Simulation summary

r²SCAN with HSE06 band edges predicts that Cu_{Mg} in thortveitite-type magnesium pyrophosphate has a no. of unpaired electrons for defect charge 0 of 1 and a no. of unpaired electrons for defect charge -1 of 0.00.

r²SCAN+rVV10 with HSE06 band edges predicts that Mn on Ga's site in AgGaTe2 (space group I-42d) (remark: further charges may be stable) has a no. of unpaired electrons for defect charge 0 of 4 and a no. of unpaired electrons for defect charge -1 of 5.

r²SCAN with HSE06 band edges predicts that La_{Ba} in BaMg3(CO3)4 (space group No. 155) (remark: further charges may be stable) has a no. of unpaired electrons for defect charge +1 of 0.00, a no. of unpaired electrons for defect charge -1 of 0.00, a no. of unpaired electrons for defect charge -2 of 1 and a no. of unpaired electrons for defect charge -3 of 0.00.

r²SCAN with HSE06 band edges predicts that v_{S} in NaBS2 (sodium metathioborate) (space group No. 167) (18e site (0.24, 0, 0.25)) (remark: further charges may be stable) has a no. of unpaired electrons for defect charge +2 of 0.00, a no. of unpaired electrons for defect charge +1 of 1, a no. of unpaired electrons for defect charge 0 of 0.00 and a no. of unpaired electrons for defect charge -1 of 1.

r²SCAN+rVV10 with HSE06 band edges gives v_{P} in Sr5P8 (space group No. 12) (4i site at (0.45, 0, 0.34)) a no. of unpaired electrons for defect charge +1 of 0.00, a no. of unpaired electrons for defect charge 0 of 1 and a no. of unpaired electrons for defect charge -1 of 0.00.

r²SCAN with HSE06 band edges predicts that N_{O} in MgS2O7 (magnesium pyrosulfate) (space group No. 2) (2i site at (0.22, 0.52, 0.86)) has a no. of unpaired electrons for defect charge 0 of 1 and a no. of unpaired electrons for defect charge -1 of 0.00.

r²SCAN with HSE06 band edges gives N_{O} in orthorhombic barium titanate (4e site (0.5, 0.24, 0.27)) (remark: By its imaginary polar vibration the perfect crystal would distort at 0 K, and these numbers are for the undistorted form) a no. of unpaired electrons for defect charge +3 of 0.00, a no. of unpaired electrons for defect charge +2 of 1, a no. of unpaired electrons for defect charge +1 of 0.00 and a no. of unpaired electrons for defect charge -1 of 0.00.

r²SCAN+rVV10 with HSE06 band edges gives Zr_{Sc} in Sc2TeS2 (space group No. 71) (remark: further charges may be stable) a no. of unpaired electrons for defect charge +1 of 0.00 and a no. of unpaired electrons for defect charge 0 of 1.

r²SCAN with HSE06 band edges predicts that Cr_{Ga} in zinc-blende gallium arsenide (space group No. 216) has a no. of unpaired electrons for defect charge +1 of 2, a no. of unpaired electrons for defect charge 0 of 3 and a no. of unpaired electrons for defect charge -1 of 4.

r²SCAN with HSE06 band edges gives N on O's site in Y2ZnO4 (space group C2/m) (site 4i at 0.25 0 0.37) a no. of unpaired electrons for defect charge +2 of 1, a no. of unpaired electrons for defect charge +1 of 0.00, a no. of unpaired electrons for defect charge 0 of 1 and a no. of unpaired electrons for defect charge -1 of 0.00.

r²SCAN with HSE06 band edges gives Si_{Al} in GaAl7O12 (space group No. 148) (6c lattice site at (0, 0, 0.35) in reduced coordinates) (remark: further charges may be stable) a no. of unpaired electrons for defect charge +1 of 0.00 and a no. of unpaired electrons for defect charge 0 of 1.

r²SCAN+rVV10 with HSE06 band edges predicts that Sn_{Cd} in chalcopyrite cadmium tin phosphide (remark: further charges may be stable) has a no. of unpaired electrons for defect charge +2 of 0.00 and a no. of unpaired electrons for defect charge +1 of 1.

r²SCAN with HSE06 band edges predicts that Al on Zr's site in Ag2Zr(SeO3)2F2 (space group Cmce) (remark: further charges may be stable) has a no. of unpaired electrons for defect charge 0 of 1 and a no. of unpaired electrons for defect charge -1 of 0.00.

r²SCAN with HSE06 band edges gives v_{C} in 27R-silicon carbide (site 3a: 0 0 0.25) a no. of unpaired electrons for defect charge +2 of 0.00, a no. of unpaired electrons for defect charge +1 of 1, a no. of unpaired electrons for defect charge 0 of 0.00, a no. of unpaired electrons for defect charge -1 of 1 and a no. of unpaired electrons for defect charge -2 of 0.00.

r²SCAN+rVV10 with HSE06 band edges predicts that v_{H} in C20H10F2N2O2 (space group No. 2) (2i site at (0.11, 0.28, 0.38)) (remark: further charges may be stable) has a no. of unpaired electrons for defect charge 0 of 1 and a no. of unpaired electrons for defect charge -1 of 0.00.

r²SCAN with HSE06 band edges predicts that Mo_{Nb} in B-niobium pentoxide (space group No. 15) (remark: further charges may be stable) has a no. of unpaired electrons for defect charge +1 of 0.00, a no. of unpaired electrons for defect charge 0 of 1 and a no. of unpaired electrons for defect charge -2 of 3.

r²SCAN+rVV10 with HSE06 band edges gives interstitial S in 2H-SnS2 (space group P-3m1) a no. of unpaired electrons for defect charge +4 of 0.00, a no. of unpaired electrons for defect charge +3 of 1, a no. of unpaired electrons for defect charge +2 of 0.00, a no. of unpaired electrons for defect charge +1 of 1 and a no. of unpaired electrons for defect charge 0 of 0.00.

r²SCAN with HSE06 band edges gives interstitial Sc in CaSc2O4 (space group Cmcm) (remark: further charges may be stable) a no. of unpaired electrons for defect charge +3 of 0.00 and a no. of unpaired electrons for defect charge +2 of 1.

r²SCAN with HSE06 band edges gives W_{Nb} in Li2TaNbO6 (space group No. 146) (remark: further charges may be stable) a no. of unpaired electrons for defect charge +1 of 0.00 and a no. of unpaired electrons for defect charge 0 of 1.

r²SCAN with HSE06 band edges predicts that F_{S} in CdZn2S3 (space group No. 9) (site 4a: 0.14 0.09 0.39) has a no. of unpaired electrons for defect charge +1 of 0.00, a no. of unpaired electrons for defect charge 0 of 1 and a no. of unpaired electrons for defect charge -1 of 0.00.

r²SCAN with HSE06 band edges predicts that Li_{Sr} in Sr6TiO8 (space group No. 225) has a no. of unpaired electrons for defect charge +1 of 0.00, a no. of unpaired electrons for defect charge 0 of 1 and a no. of unpaired electrons for defect charge -1 of 0.00.

r²SCAN with HSE06 band edges gives v_{Y} in YBiO4 (space group No. 13) a no. of unpaired electrons for defect charge +2 of 1, a no. of unpaired electrons for defect charge +1 of 0.00, a no. of unpaired electrons for defect charge -1 of 0.00 and a no. of unpaired electrons for defect charge -3 of 0.00.

r²SCAN with HSE06 band edges predicts that S on Al's site in Al2CS (space group I-42d) has a no. of unpaired electrons for defect charge +3 of 0.00, a no. of unpaired electrons for defect charge +2 of 1, a no. of unpaired electrons for defect charge +1 of 0.00, a no. of unpaired electrons for defect charge 0 of 1 and a no. of unpaired electrons for defect charge -1 of 0.00.

r²SCAN with HSE06 band edges gives v_{Zn} in wurtzite-stannite copper zinc silicon sulfide (remark: further charges may be stable) a no. of unpaired electrons for defect charge -1 of 1 and a no. of unpaired electrons for defect charge -2 of 0.00.